Q: What does PBEsol give for delta-AuSn [#194] (uniaxial strain ε = +2% along [1-100])?
A: The wavenumber of the lowest-lying optical phonon at the Brillouin zone centre (negative if imaginary) is 52.05 cm^-1.